Compound	Symmetry	Functional	Remark	Result
CrRuAl3	P3m1	r2SCAN	-	volume of the unit cell 81.25 Å³; number of formula units Z 1
Cu2In	Amm2	PET-OMat-S (machine-learned potential)	-	cell volume V 187.5 Å³; number of atoms in the cell 12
carbon	Fd-3m	PBEsol	-	unit cell volume 44.99 Å³; number of atoms in the cell 8
Cu6TiMoSe8	P-42m	r2SCAN	-	conventional cell volume 350.9 Å³; number of atoms in the cell 16
PdCoNi6	R-3m	EAM (force field)	-	unit cell volume (hexagonal axes) 281.6 Å³; number of atoms in the cell 24
CdPtSi	Pnma	TM	-	unit-cell volume 197.6 Å³; number of formula units Z 4
Pt4Mn3Al	Im-3m	MACE-MPA-0 (machine-learned potential)	not the ground state	volume of the unit cell (16 atoms) 238.9 Å³
GeSnO3	R3m	rSCAN	-	conventional cell volume (hexagonal axes, Z = 3) 202.3 Å³
ScAuS2	R-3m	vdW-DF3-opt1	-	unit-cell volume (hexagonal axes) 265.3 Å³; number of atoms in the cell 12
ZnB4In	Pmmm	optB88-vdW	-	unit cell volume 63.91 Å³; number of atoms in the cell 6
antifluorite potassium monoxide	Fm-3m	PBEsol	-	conventional cell volume (12 atoms) 254.2 Å³; volume per atom 21.19 Å³
CsCl-type GdAg	-	PET-OMat-S (machine-learned potential)	-	conventional cell volume (Z = 1) 50.09 Å³
Rb2PuO3	C2/m	r²SCAN+U	-	volume of the unit cell (24 atoms) 454.3 Å³
RuOs2O6	P42/mnm	r2SCAN	-	unit cell volume (Z = 2) 190.3 Å³
FeIr3Al4	P4/mmm	r2SCAN	-	unit cell volume (8 atoms) 103.2 Å³; volume per atom 12.90 Å³
Ta11Cr	Cmmm	r2SCAN	-	unit cell volume 421.7 Å³; number of atoms in the cell 24
ThP2C	R-3m	PBEsol	-	conventional cell volume (hexagonal axes, 36 atoms) 589.2 Å³
Cd3SeS2	Imm2	r²SCAN+D3(BJ)	-	volume of the unit cell 312.9 Å³; number of formula units Z 2
PbHgZnTe3	I4mm	PET-MAD-S 1.6 (machine-learned potential)	-	unit-cell volume (12 atoms) 351.1 Å³
Sc2AlN3	P-3m1	rSCAN	-	conventional cell volume 61.99 Å³; number of atoms in the cell 6
TiPt5P	P4/mmm	mBEEF	-	unit cell volume 102.6 Å³; number of formula units Z 1
BaCrSn2F8	P-1	r²SCAN+U+rVV10	-	conventional cell volume 183.5 Å³; number of atoms in the cell 12
W2CrSi2C5	P3m1	SevenNet-l3i5 (machine-learned potential)	-	volume of the conventional unit cell 114.2 Å³; number of atoms in the cell 10
Bi3SbW2O12	Cm	PBEsol	-	unit-cell volume 488.1 Å³; number of atoms in the cell 36